First-principles data

Formula & Symmetry & Functional & Result \\
\hline
YGaO3 & R32 & DFT-LDA & volume of the unit cell (hexagonal axes, Z = 6) 351.3 Å³ \\
NaYS2 & R-3m & DFT-LDA & volume of the unit cell (hexagonal axes) 254.5 Å³; number of formula units Z 3 \\
Cs2CaMgF6 & Fm-3m & PET-MAD-S 1.6 (machine-learned potential) & volume of the unit cell 653.3 Å³; number of atoms in the cell 40 \\
Cu2GaNi2Zr & Imm2 & r2SCAN+rVV10 & volume of the unit cell (12 atoms) 156.7 Å³ \\
Ba2LaNbO6 & P4/mmm & MACE-MPA-0 (machine-learned potential) & volume of the unit cell 171.5 Å³; number of formula units Z 1; volume per atom 17.15 Å³ \\
CaZnP & C2/m & DFT (r2SCAN) & volume of the unit cell (Z = 4) 253.1 Å³; volume per atom 21.09 Å³ \\
Ni3Si & Pm-3m & HSE03 & volume of the unit cell 41.58 Å³; number of atoms in the cell 4 \\
Ge3O10Rh2 & C2/m & DFT (r2SCAN) & volume of the unit cell (30 atoms) 301.8 Å³ \\
Ga5PAs2Sb2 & I-4m2 & hybrid DFT (HSE06) & volume of the unit cell (20 atoms) 493.6 Å³; volume per atom 24.68 Å³ \\
ScZn2SbSO5 & P1 & r2SCAN+rVV10 & volume of the unit cell (Z = 1) 123.5 Å³ \\
zinc-blende CdSe & F-43m & DFT (PBE) & volume of the unit cell 241.6 Å³; number of atoms in the cell 8 \\
GaMg2N4Sb & Pmn2_1 & DFT (r2SCAN) & volume of the unit cell 205.3 Å³; number of formula units Z 2 \\
K2MgC2O6 & R-3m & DFT (r2SCAN) & volume of the unit cell (hexagonal axes, Z = 3) 394.4 Å³ \\
CdO2Rb2 & Ibam & DFT (r2SCAN) & volume of the unit cell (20 atoms) 425.6 Å³; volume per atom 21.28 Å³ \\
CoRu2Si & F-43m & MACE-MPA-0 (machine-learned potential) & volume of the unit cell (16 atoms) 205.2 Å³; volume per atom 12.82 Å³ \\
Li3S3Sb & R-3 & DFT (PBE) & volume of the unit cell (hexagonal axes, Z = 6) 875.0 Å³ \\
CrNiO3 & R-3 & r2SCAN+U & volume of the unit cell (hexagonal axes, 30 atoms) 286.2 Å³ \\
K2Ge4O7 & P-3m1 & DFT (r2SCAN) & volume of the unit cell 210.6 Å³; number of formula units Z 1; volume per atom 16.20 Å³ \\
CuZn2 & P-3m1 & r2SCAN+rVV10 & volume of the unit cell 38.16 Å³; number of formula units Z 1 \\
LiPtZn & I4mm & SCAN & volume of the unit cell (Z = 2) 76.88 Å³ \\
Ca2CuY & P4mm & DFT (r2SCAN) & volume of the unit cell (Z = 1) 121.9 Å³ \\
Al2Cu3Ga2 & P4/mmm & DFT (r2SCAN) & volume of the unit cell (Z = 1) 98.00 Å³ \\
IrPdV14 & Pm-3m & hybrid DFT (HSE06) & volume of the unit cell (Z = 1) 209.1 Å³ \\
Cd2KO3Rb & R-3m & DFT (r2SCAN) & volume of the unit cell (hexagonal axes, Z = 3) 579.6 Å³ \\